[PBE+U] Gd3MnPb3Bi2 (P63/mcm): unit cell volume = 500.4 Å³, number of atoms in the cell = 18
[PBE] ScZnInO4 (R3m): unit cell volume (hexagonal axes, Z = 3) = 272.8 Å³, volume per atom = 12.99 Å³
[SevenNet-0 (machine-learned potential)] MgNiO3 (Pnma): unit cell volume (20 atoms) = 188.6 Å³, volume per atom = 9.431 Å³
[PBEsol] RbBa2Nb3O10 (P1): unit cell volume (16 atoms) = 229.8 Å³
[r²SCAN+D4] CHONS (P-1): unit cell volume (Z = 4) = 257.4 Å³
[revTPSS] Ta3As5 (Pmmm): unit cell volume = 133.3 Å³, number of formula units Z = 1, volume per atom = 16.66 Å³
[PET-OMAD-S (machine-learned potential)] Ca3CdHg2 (P-3m1): unit cell volume (Z = 1) = 156.0 Å³, volume per atom = 26.00 Å³
[LDA] Li2AuSb (F-43m): unit cell volume = 270.7 Å³, number of atoms in the cell = 16
[r2SCAN] Ga2Al3BAs6 (P3m1): unit cell volume (12 atoms) = 257.7 Å³
[r2SCAN] Rb3NaLiI5 (Imm2): unit cell volume (20 atoms) = 808.5 Å³
[r²SCAN+rVV10] ThCoPb (P-62m): unit cell volume (9 atoms) = 194.6 Å³
[PBE] ScAgO3 (P6_3cm): unit cell volume = 378.2 Å³, number of formula units Z = 6
[PBEsol] CsCl-type FeV: unit cell volume (2 atoms) = 22.86 Å³
[r²SCAN+SOC] V8Pd (I4/mmm): unit cell volume = 240.9 Å³, number of atoms in the cell = 18
[r2SCAN] MnNb2O6 (Pbcn): unit cell volume = 420.8 Å³, number of formula units Z = 4
[MS-PBEl] Mg4STe3 (Amm2): unit cell volume = 503.1 Å³, number of formula units Z = 2, volume per atom = 31.44 Å³